crystal  space group  system  theory  electron work function [eV]
Mn2Ir  Cmcm  (001) surface  DFT (r2SCAN)  4.30